First-principles data

## Dy2O3 (P-3m1), Fe on Dy's site, in the growth that favours it most
r2SCAN with HSE06 band edges results
E_form at the VBM (q = -3): 14.27 eV

## Cs3Bi2Br9 (P-3m1), Mg_{Bi}, in the growth that favours it most
r2SCAN+rVV10 with HSE06 band edges results
remark: further charges may be stable
E_form at the VBM (q = +1): 1.68 eV
E_form at the VBM (q = 0): 1.04 eV
E_form at the VBM (q = -1): 2.22 eV

## Ca2Ti3O8 (C2/m), Ti_{i}, in the growth that favours it most
r2SCAN with HSE06 band edges results
remark: further charges may be stable
E_form at the VBM (q = +4): -12.55 eV
E_form at the VBM (q = +3): -9.13 eV

## Au3ScO6 (P-1), F_{O}, site 2i at 0.24 0.69 0.15, in equilibrium with the phases into which the crystal would decompose
r2SCAN with HSE06 band edges results
remark: further charges may be stable
E_form at the VBM (q = +1): 0.59 eV
E_form at the VBM (q = 0): 1.95 eV

## In2S3 (I41/amd), S_{In}, site 16h at 0 0.02 0.67, in the growth that favours it most
r2SCAN with HSE06 band edges results
remark: further charges may be stable
E_form at the VBM (q = +1): 0.29 eV

## Ta2Pt3Se8 (Pbam), Eu_{Pt}, site 2a at 0 0 0, in the growth that favours it most
r2SCAN with HSE06 band edges results
E_form at the VBM (q = +1): 1.18 eV
E_form at the VBM (q = 0): 1.89 eV

## K2HfH6 (P-62m), Hf_{K}, in equilibrium with the phases into which the crystal would decompose
r2SCAN with HSE06 band edges results
E_form at the VBM (q = +3): -5.38 eV
E_form at the VBM (q = +2): -2.77 eV
E_form at the VBM (q = +1): 0.59 eV
E_form at the VBM (q = 0): 4.10 eV
E_form at the VBM (q = -1): 8.48 eV
E_form at the VBM (q = -2): 13.73 eV

## Ga2SiSe (I-42d), Mg_{Ga}, in the growth that favours it most
r2SCAN with HSE06 band edges results
E_form at the VBM (q = 0): 2.19 eV
E_form at the VBM (q = -1): 2.55 eV

## Ca2Ge7O16 (P-4b2), vanadium replacing germanium, site 4g at 0.37 0.87 0, in the growth that favours it most
r2SCAN with HSE06 band edges results
E_form at the VBM (q = +1): -1.85 eV
E_form at the VBM (q = -1): 4.33 eV

## Ca5Bi3F (I4/mcm), Ca vacancy, site 16l at 0.15 0.65 0.14, in the growth that favours it most
r2SCAN+rVV10 with HSE06 band edges results
remark: further charges may be stable
E_form at the VBM (q = -1): 0.87 eV
E_form at the VBM (q = -2): 1.02 eV

## ZrO2 (Pca21), Ca on Zr's site, in the growth that favours it most
r2SCAN with HSE06 band edges results
remark: further charges may be stable
E_form at the VBM (q = 0): 3.64 eV
E_form at the VBM (q = -1): 4.63 eV
E_form at the VBM (q = -2): 5.64 eV

## ordered In0.75Al0.25Sb (I-42m), Sb_{i}, in the growth that favours it most
r2SCAN+rVV10 with HSE06 band edges results
E_form at the VBM (q = +1): 2.21 eV
E_form at the VBM (q = 0): 2.70 eV
E_form at the VBM (q = -1): 3.52 eV
E_form at the VBM (q = -2): 5.17 eV

## AlN (P42/mnm), Eu on Al's site, in the growth that favours it most
r2SCAN with HSE06 band edges results
E_form at the VBM (q = +1): 1.72 eV
E_form at the VBM (q = 0): 2.49 eV
E_form at the VBM (q = -1): 6.00 eV
E_form at the VBM (q = -2): 12.06 eV

## cubic MgO2, V_{O}, in equilibrium with the phases into which the crystal would decompose
r2SCAN with HSE06 band edges results
E_form at the VBM (q = 0): 1.04 eV
E_form at the VBM (q = -1): 4.29 eV
E_form at the VBM (q = -2): 8.59 eV

## ordered CuAlTe1.5S0.5 (C2), V_{Te}, site 2a at 0 0.73 0, in the growth that favours it most
r2SCAN+rVV10 with HSE06 band edges results
remark: further charges may be stable
E_form at the VBM (q = +2): 1.83 eV
E_form at the VBM (q = +1): 2.95 eV
E_form at the VBM (q = 0): 2.79 eV
E_form at the VBM (q = -1): 3.94 eV
E_form at the VBM (q = -2): 5.58 eV
E_form at the VBM (q = -3): 8.05 eV

## BaGe2As2 (P42mc), Si_{As}, in the growth that favours it most
r2SCAN+rVV10 with HSE06 band edges results
E_form at the VBM (q = +1): 2.29 eV
E_form at the VBM (q = 0): 1.59 eV
E_form at the VBM (q = -1): 1.69 eV

## NaCdAs (Pnma), Na_{i}, in the growth that favours it most
r2SCAN with HSE06 band edges results
E_form at the VBM (q = +1): 0.83 eV
E_form at the VBM (q = 0): 1.06 eV

## ordered MgSe0.75S0.25 (Pmn21), V_{S}, in the growth that favours it most
r2SCAN+rVV10 with HSE06 band edges results
remark: further charges may be stable
E_form at the VBM (q = +2): -2.61 eV
E_form at the VBM (q = +1): -0.59 eV
E_form at the VBM (q = 0): 1.33 eV
E_form at the VBM (q = -1): 5.30 eV
E_form at the VBM (q = -2): 9.96 eV

## ordered Hg0.5Cd0.5O (C2/m), F_{O}, in equilibrium with the phases into which the crystal would decompose
r2SCAN with HSE06 band edges results
remark: further charges may be stable; The perfect crystal gains by a distortion that a defect or a carrier set off in another calculation, so it is probably unstable at 0 K, and these numbers are for the undistorted form
E_form at the VBM (q = -1): 3.16 eV

## ordered Ga0.875Al0.125Sb (F-43m), Sb_{Ga}, site 4a at 0 0 0, in the growth that favours it most
r2SCAN+rVV10 with HSE06 band edges results
remark: further charges may be stable
E_form at the VBM (q = +2): 0.77 eV
E_form at the VBM (q = +1): 1.06 eV
E_form at the VBM (q = 0): 1.72 eV

## CdI2-type HfSe2, Sc_{Hf}, in the growth that favours it most
r2SCAN+rVV10 with HSE06 band edges results
E_form at the VBM (q = 0): 0.54 eV
E_form at the VBM (q = -1): 0.55 eV

## Ag2HgGeS4 (I-42m), V_{Ag}, in the growth that favours it most
r2SCAN with HSE06 band edges results
remark: further charges may be stable
E_form at the VBM (q = +1): 0.79 eV
E_form at the VBM (q = -1): 1.00 eV

## monoclinic GaTe, Sb_{Te}, site 4i at 0.34 0 0.32, in the growth that favours it most
r2SCAN+rVV10 with HSE06 band edges results
E_form at the VBM (q = 0): 0.93 eV
E_form at the VBM (q = -1): 1.02 eV

## Sr2BiScO6 (P21/c), Sn on Bi's site, in the growth that favours it most
r2SCAN with HSE06 band edges results
E_form at the VBM (q = +3): 1.18 eV
E_form at the VBM (q = +1): 0.70 eV
E_form at the VBM (q = 0): 1.06 eV
E_form at the VBM (q = -1): 2.05 eV